- ZrRh2Li (space group P4/mmm): HSE12 density of states within about 0.2 eV of the Fermi energy 0.325 states/eV per atom, mean carrier speed at the Fermi energy 7.049 10⁵ m/s
- CrV2WN4 (space group P-6m2), uniaxial strain ε = +3% along [0001]: LDA density of states within about 0.2 eV of the Fermi energy 0.525 states/eV per atom, E_strained − E_unstrained 19.64 meV per atom, applied uniaxial stress (σ > 0 for tension) 23.91 GPa
- C15 ZrFe2 (space group Fd-3m), -1.5% biaxial strain in the (001) plane, other dimensions held: AM05 density of states within about 0.2 eV of the Fermi energy 0.985 states/eV per atom, near-EF spin polarization -14.29 %, largest single-site spin moment (m_max) 1.608 μB [measured: unstrained ZrFe2 (MgCu2 type, Fd-3m): ordered moment = 1.56 μB (for Fe)]
- TaCuPtPd (space group I-4m2): optPBE-vdW density of states within about 0.2 eV of the Fermi energy 0.937 states/eV per atom, mean carrier speed at the Fermi energy 2.304 10⁵ m/s
- Sc5S6 (010) surface (space group C2/m), film thickness 10.9 Å: PBEsol density of states within about 0.2 eV of the Fermi energy 0.563 states/eV per atom
- InAl3N3Sb (space group P3m1): HSE06 density of states within about 0.2 eV of the Fermi energy 0.105 states/eV per atom
- CaLaZn (space group I4mm), +1.6% [100] uniaxial strain, lateral dimensions fixed: TM density of states within about 0.2 eV of the Fermi energy 0.974 states/eV per atom, mean carrier speed at the Fermi energy 2.482 10⁵ m/s
- MgLuCu2 (space group Fm-3m): r2SCAN density of states within about 0.2 eV of the Fermi energy 0.620 states/eV per atom, mean carrier speed at the Fermi energy 5.813 10⁵ m/s, G_Hill 29.57 GPa, Young's modulus (Voigt–Reuss–Hill average) 79.17 GPa, elastic stiffness constant C11 116.7 GPa, elastic stiffness constant C12 64.49 GPa
- WPt4 (space group I4/m), -1.2% biaxial strain in the (110) plane: PBEsol density of states within about 0.2 eV of the Fermi energy 0.827 states/eV per atom, E_strained − E_unstrained 6.023 meV per atom, half-trace of the in-plane stress tensor (compression negative) -5.499 GPa
- MgLaNi2Ga2 (11-20) surface (space group P-3m1), film thickness 4.2 Å: vdW-DF-C09 density of states within about 0.2 eV of the Fermi energy 0.698 states/eV per atom
- MoNiAg2Al6 (space group Amm2), -3% uniaxial strain along [100], other dimensions held: r2SCAN density of states within about 0.2 eV of the Fermi energy 0.298 states/eV per atom, E_strained − E_unstrained 9.338 meV per atom, applied uniaxial stress (σ > 0 for tension) -6.911 GPa
- Fe4Ni (10-11) surface (space group R-3m), film thickness 6.3 Å: LDA density of states within about 0.2 eV of the Fermi energy 1.179 states/eV per atom, near-EF spin polarization -70.71 %, largest single-site spin moment (m_max) 2.941 μB
- Si2CGe (space group Pmc2_1), (100) in-plane biaxial strain of -1.5%: r2SCAN-L density of states within about 0.2 eV of the Fermi energy 0.055 states/eV per atom, E_strained − E_unstrained 7.126 meV per atom, half-trace of the in-plane stress tensor (compression negative) -5.008 GPa
- PdAg3Zn4 (space group P4/mmm): r2SCAN density of states within about 0.2 eV of the Fermi energy 0.274 states/eV per atom
- ScPd8 (space group I4/mmm): HSE06 density of states within about 0.2 eV of the Fermi energy 0.675 states/eV per atom
- Ta2Cr3Ni (space group R-3m): LDA density of states within about 0.2 eV of the Fermi energy 1.344 states/eV per atom
- RbMoSeO6 (space group P312), uniaxial strain ε = +2% along [11-20]: WC density of states within about 0.2 eV of the Fermi energy 0.201 states/eV per atom
- Mg2Sc2Ag3Zn (space group P-4m2): rev-vdW-DF2 density of states within about 0.2 eV of the Fermi energy 0.654 states/eV per atom
- Ta5Sb (space group P-62m): HISS+SOC density of states within about 0.2 eV of the Fermi energy 0.825 states/eV per atom
- La2Au2CuPt3 (space group Cm), biaxially strained by +2.4% in the (001) plane, cell otherwise fixed: r2SCAN (remark: doubtful) density of states within about 0.2 eV of the Fermi energy 0.297 states/eV per atom
- rock-salt NbC (space group Fm-3m), +5.4% shear strain between [110] and [001]: LDA (VWN) density of states within about 0.2 eV of the Fermi energy 0.373 states/eV per atom, mean carrier speed at the Fermi energy 7.821 10⁵ m/s
- Ir3Ni2 (space group I4/mmm): PBEsol density of states within about 0.2 eV of the Fermi energy 1.326 states/eV per atom
- InSb2Te4, 2D slab: r2SCAN+D3(BJ) (remark: doubtful) density of states within about 0.2 eV of the Fermi energy 0.495 states/eV per atom
- Ta2AuZn (space group Cmm2): HSE06 density of states within about 0.2 eV of the Fermi energy 0.494 states/eV per atom, mean carrier speed at the Fermi energy 5.466 10⁵ m/s
- Zr4W (space group I4/m): vdW-DF3-opt1 density of states within about 0.2 eV of the Fermi energy 1.253 states/eV per atom
- NiZn7 (space group Fm-3m): PBEsol density of states within about 0.2 eV of the Fermi energy 0.255 states/eV per atom
- Ga3AlN2P2 (space group P3m1), uniaxial strain ε = +0.75% along [11-20]: r2SCAN density of states within about 0.2 eV of the Fermi energy 0.059 states/eV per atom, E_strained − E_unstrained 0.402 meV per atom, applied uniaxial stress (σ > 0 for tension) 1.100 GPa
- MgLa2CoCd (space group P4/mmm): mBEEF density of states within about 0.2 eV of the Fermi energy 0.817 states/eV per atom
- FeCo4Ni2 (11-20) surface (space group R3m), film thickness 6.1 Å: r2SCAN density of states within about 0.2 eV of the Fermi energy 0.805 states/eV per atom, near-EF spin polarization -68.69 %, largest single-site spin moment (m_max) 3.224 μB
- ScGe2 (space group Cmcm), biaxially strained by -2.4% in the (001) plane, cell otherwise fixed: HSE06 density of states within about 0.2 eV of the Fermi energy 0.285 states/eV per atom, E_strained − E_unstrained 13.87 meV per atom, half-trace of the in-plane stress tensor (compression negative) -5.461 GPa
- β-NiAl, +2% [110] uniaxial strain, lateral dimensions fixed: HSE06 density of states within about 0.2 eV of the Fermi energy 0.304 states/eV per atom, mean carrier speed at the Fermi energy 9.563 10⁵ m/s, E_strained − E_unstrained 4.274 meV per atom, applied uniaxial stress (σ > 0 for tension) 5.703 GPa
- Ti6In2C (space group P4/mmm): PBEsol density of states within about 0.2 eV of the Fermi energy 1.146 states/eV per atom, G_Hill 75.44 GPa, Young's modulus (Voigt–Reuss–Hill average) 190.7 GPa, elastic stiffness constant C11 241.0 GPa, elastic stiffness constant C12 85.07 GPa, elastic stiffness constant C13 96.56 GPa